First-principles data

formula & space group & case & functional & remark & result \\
\hline
Ba3Mg3In8 & Immm & - & DFT-r2SCAN & - & absorption cross section per particle volume (C_abs/V) for a small sphere immersed in water, 400 to 700 nm 14 μm²/μm³; absorption cross section per particle volume (C_abs/V) for a small sphere immersed in water, 700 to 1350 nm 4.2 μm²/μm³ \\
Ca2CdSe2F2 & P-4m2 & - & PET-MAD-S 1.6 (machine-learned potential) & without LO-TO splitting & maximum zone-center phonon frequency (no LO-TO splitting) 339 1/cm \\
YPdGa2 & Cmcm & (010) surface, 5.0 Å film & DFT-PBEsol & - & surface energy per unit area 1.31 J m-2 \\
Fe5B6 & Cmmm & - & DFT-r2SCAN & - & bulk elastic modulus 237 GPa \\
Ba2Sr2Au3 & I2_13 & - & DFT-r2SCAN & metallic, and in good metals electrons carry most of the heat & B/G ratio 3.08; longitudinal sound velocity vL 2.38 km s⁻¹; shear-wave speed cs 1.13 km s⁻¹; average sound velocity 1.27 km s⁻¹; Debye temp. 117 K; κ_min 0.24 W m⁻¹ K⁻¹ \\
Ho2O2S & P-3m1 & electrons & DFT-HSE06 & - & maximum power factor per unit relaxation time (PF/τ) at 300 K 7.2 ×10¹⁰ W/(m K² s); maximum power factor per unit relaxation time (PF/τ) at 600 K 23 ×10¹⁰ W/(m K² s); maximum power factor per unit relaxation time (PF/τ) at 900 K 44 ×10¹⁰ W/(m K² s) \\
Ti6AuSb & Pm-3 & - & DFT-r2SCAN & - & DOS(EF) 0.71 per eV per atom \\
Ti2Ni2In & P42/mnm & - & DFT-r2SCAN & - & imaginary dielectric function ε2 (interband only) at 3 eV 15; imaginary dielectric function ε2 (interband only) at 5 eV 8.7 \\